{"formula": "CeB4 (cerium tetraboride)", "sg": "P4/mbm", "xc": "LAK", "volume of the unit cell [Å³]": 215.6, "number of atoms in the cell": 20}
{"formula": "MgIn2GaSn2", "sg": "Ibam", "xc": "r2SCAN+D3(BJ)", "volume of the unit cell [Å³]": 594.2, "number of formula units Z": 4}
{"formula": "Ga2AlTe3", "sg": "C2/m", "xc": "r2SCAN+D3(BJ)", "volume of the unit cell (24 atoms) [Å³]": 739.5}
{"formula": "CoWP", "sg": "Pnma", "xc": "DFT (PBE)", "volume of the unit cell [Å³]": 146.5, "number of formula units Z": 4}
{"formula": "Ru2CoPt4Cu", "sg": "P4/mmm", "xc": "hybrid DFT (HSE06)", "remark": "doubtful", "volume of the unit cell [Å³]": 115.8, "number of atoms in the cell": 8}
{"formula": "FrNd(SO4)2", "sg": "P-3", "xc": "DFT (r2SCAN)", "volume of the unit cell (Z = 1) [Å³]": 231.8}
{"formula": "Nb5In2Te2", "sg": "I4/mmm", "xc": "DFT (PBEsol)", "volume of the unit cell [Å³]": 379.3, "number of atoms in the cell": 18}
{"formula": "Ti2RuMo", "sg": "P4/mmm", "xc": "DFT (LDA)", "volume of the unit cell (4 atoms) [Å³]": 57.32}
{"formula": "Fr2NaCu2Cl6", "sg": "C2/m", "xc": "r2SCAN+rVV10", "volume of the unit cell [Å³]": 626.8, "number of atoms in the cell": 22}
{"formula": "Ru2HfGe", "sg": "Fm-3m", "xc": "DFT (r2SCAN)", "volume of the unit cell [Å³]": 240.2, "number of formula units Z": 4, "volume per atom [Å³]": 15.01}
{"formula": "TaNbN", "sg": "P21/m", "xc": "DFT (r2SCAN)", "volume of the unit cell (6 atoms) [Å³]": 81.32}
{"formula": "Ba4PoTe3", "sg": "Pm-3m", "xc": "optPBE-vdW", "volume of the unit cell (Z = 1) [Å³]": 359.2}